DFT results

Crystal; Symmetry; Case; Method; Result
hexagonal Hf₃IrAu₂Al₃; #189; at 8 GPa; PBEsol; cell volume per atom 17 A^3/atom
monoclinic C₄HN₇O₃; #14; -; r2SCAN+rVV10; splitting of the top two valence bands 0.00 eV
Ti5Al2Sn; I4/mmm; -; r2SCAN; electronic DOS at the Fermi energy 0.71 per eV per atom
PrNiO3; Pnma; -; r2SCAN+U; "average Bader volume per Pr atom 15.9 Å^3; average Bader volume per Ni atom 7.2 Å^3; average Bader volume per O atom 11.0 Å^3"
(0 0 1) tetragonal Hg₂GeSiP₄ surface; #82; outermost layer half a plane of P, subsurface HgSi and, on the other side, outermost layer half a plane of P, subsurface HgGe; r2SCAN; "mean surface excess energy per unit area 0.81 J/m2; mean tensile surface stress averaged over in-plane directions 1.2 N/m"
orthorhombic diniobium carbide (100)/antifluorite dirhodium phosphide (111); -; -; r2SCAN+rVV10; "W_sep 3.98 J/m2; smallest cross-interface atomic separation 2.09 angstrom; work function difference (Nb₂C minus Rh₂P) -1.15 eV"
tetragonal CaHg₂CdF₈; #119; -; r2SCAN; "mean atoms-in-molecules (AIM) charge on Ca 1.70 e; mean atoms-in-molecules (AIM) charge on Hg 1.37 e; mean atoms-in-molecules (AIM) charge on Cd 1.54 e; mean atoms-in-molecules (AIM) charge on F -0.75 e"
monoclinic Ba₈RhAu₂Sn; #10; -; r2SCAN; resistivity × MFP, worst axis 56.2 ×10⁻¹⁶ Ω m²
orthorhombic VMo₂B₄; #71; -; r2SCAN; enthalpy of formation -0.6 eV per atom
cubic ScHfMo₄; #216; -; r2SCAN; "optical absorption per unit volume of a small spherical particle in water between 400 and 700 nm 9.6 μm²/μm³; optical absorption per unit volume of a small spherical particle in water between 700 and 1350 nm 3.2 μm²/μm³"
orthorhombic ScZnInGa; #47; -; r2SCAN; "plasma frequency 5.62 eV; RMS Fermi velocity 8.70 ×10⁵ m/s; resistivity–mean free path product (ρλ) 14.3 ×10⁻¹⁶ Ω m²; minimum plasma frequency 5.37 eV; maximum plasma frequency 5.80 eV; ρλ product along the best axis 13.8 ×10⁻¹⁶ Ω m²"
FrRb3I4; Cmmm; -; r2SCAN+rVV10; "effective mass of holes in the a direction 2.3 m_e; c-axis hole effective mass 2.3 m_e; m*h,b 3.8 m_e"